Calculated properties

La2Ir3Al in R-3m, rhombohedral was studied in r2SCAN, where its density equals 12.72 g/cm³, its energy above competing phases equals 13 meV/atom, its cohesive energy equals 6.34 eV/atom and its states at Fermi level equals 0.34 per eV per atom.

Within r2SCAN, ZrAg2 in I4/mmm, tetragonal is found to have a permittivity at 633 nm (ε1) of -2.2 and a permittivity at 633 nm (ε2) of 24.